First-principles data

| formula | symmetry | case | theory | result |
|---|---|---|---|---|
| WSeTe | R3m | 2D slab, 2-layer | r²SCAN+D3(BJ) | cleavage energy 0.5 J/m2 |
| Ca4Rh3H12 | Im-3m | - | r²SCAN | magnetization M 0.0 μB per atom |
| CsCO | I4/mmm | - | r²SCAN | formation energy per atom -0.9 eV atom⁻¹ |
| ErCd2Ga2 | I4/mmm | - | PBEsol, Reuss's bound at 300 K | PBEsol Reuss bulk modulus KR at 300 K 72.6 GPa |